First-principles data

TaZrPb$_2$O$_6$ [No. 225] was studied in DFT-PBEsol, where its volume of the unit cell (40 atoms) equals 548.6 Å³.
ZrBa$_6$O$_8$ [No. 225] was studied in r²SCAN+rVV10, where its volume of the unit cell (60 atoms) equals 1235 Å³.
SnRbF$_3$ [No. 160] was studied in rev-vdW-DF2, where its volume of the unit cell (hexagonal axes) equals 315.5 Å³ and its number of formula units Z equals 3.
Gd$_3$K$_2$CsF$_{12}$ [No. 8] was studied in PBE+U, where its volume of the unit cell equals 601.2 Å³ and its number of formula units Z equals 2.
Within DFT-PBEsol, Ag$_2$Nb$_5$ [No. 139] is found to have a volume of the unit cell (14 atoms) of 242.7 Å³.
NbMoS3Se [P3m1] was studied in GFN1-xTB (tight binding) (remark: doubtful: it relaxed to a cell whose proportions differ from the given one's by over 8%), where its volume of the unit cell (12 atoms) equals 207.6 Å³.
Within DFT-PBEsol, Bi2GeO5 [Cmc21] is found to have a volume of the unit cell of 461.7 Å³ and a number of formula units Z of 4.
BiSb3Te6 [R3m] was studied in r²SCAN+rVV10, where its volume of the unit cell (hexagonal axes, Z = 3) equals 999.8 Å³.
Within DFT-PBEsol, PbCdSe$_2$ [No. 115] is found to have a volume of the unit cell (Z = 1) of 133.2 Å³.
Co$_4$NbTa$_3$Si$_4$ [No. 215] was studied in M06-SX, where its volume of the unit cell equals 172.2 Å³, its number of atoms in the cell equals 12 and its volume per atom equals 14.35 Å³.
SnZnCuCrVMg [No. 12] was studied in DFT (r2SCAN), where its volume of the unit cell (144 atoms) equals 2308 Å³.
Mo$_2$PbCaO$_8$ [No. 82] was studied in PET-OMat-S (machine-learned potential), where its volume of the unit cell (24 atoms) equals 348.0 Å³ and its volume per atom equals 14.50 Å³.
Mn$_5$KS$_8$ [No. 2] was studied in DFT (r2SCAN), where its volume of the unit cell equals 274.1 Å³ and its number of formula units Z equals 1.
alpha-IrV was studied in optB86b-vdW, where its volume of the unit cell equals 108.6 Å³, its number of formula units Z equals 4 and its volume per atom equals 13.58 Å³.
Within BEEF-vdW, SnRhSr [No. 129] is found to have a volume of the unit cell of 160.3 Å³ and a number of atoms in the cell of 6.
Rb$_3$CsO$_4$ [No. 5] was studied in RPBE, where its volume of the unit cell equals 420.3 Å³, its number of atoms in the cell equals 16 and its volume per atom equals 26.27 Å³.